Computed values

According to PBE, alpha-Hf has a unit cell volume of 45.08 Å³ and a number of atoms in the cell of 2.

According to r2SCAN, Y$_{2}$RuCu (P4/mmm, tetragonal) has a unit cell volume of 81.08 Å³ and a number of formula units Z of 1.

At the MACE-MPA-0 (machine-learned potential) level, half-Heusler ZrNiBi shows a unit cell volume (12 atoms) of 245.5 Å³.

At the MACE-MPA-0 (machine-learned potential) level, Zn$_{3}$InGaS$_{6}$ (R3m, rhombohedral) shows a unit cell volume (hexagonal axes, 33 atoms) of 701.0 Å³.

According to r²SCAN+rVV10, HfZrPtSe6 (Cm) has a unit cell volume of 434.4 Å³ and a number of formula units Z of 2.

At the r²SCAN+rVV10 level, BNH (Cm, monoclinic) shows a unit cell volume of 106.2 Å³ and a number of formula units Z of 4.

According to WC, Ni$_{2}$Cu$_{3}$Ag$_{3}$Al$_{2}$ (Pm, monoclinic) has a unit cell volume of 136.9 Å³ and a number of formula units Z of 1.

According to r2SCAN, Zn$_{2}$Ge$_{2}$Sb$_{3}$P (C2, monoclinic) has a unit cell volume (16 atoms) of 416.8 Å³.

According to r2SCAN, Rb$_{2}$AgCl (Cmcm, orthorhombic) has a unit cell volume (Z = 4) of 619.4 Å³ and a volume per atom of 38.71 Å³.

According to r²SCAN+D3(BJ)-ATM, Ti$_{2}$IrAl$_{8}$ (P4/mmm, tetragonal) has a unit cell volume of 173.4 Å³, a number of formula units Z of 1 and a volume per atom of 15.77 Å³.

At the r2SCAN level, SrMg$_{2}$P$_{2}$ (P$\bar{3}$m1, trigonal) shows a unit cell volume (Z = 1) of 115.9 Å³ and a volume per atom of 23.17 Å³.

At the r2SCAN level, Y$_{6}$Ir$_{5}$ (I4/mmm, tetragonal) shows a unit cell volume (Z = 2) of 475.0 Å³ and a volume per atom of 21.59 Å³.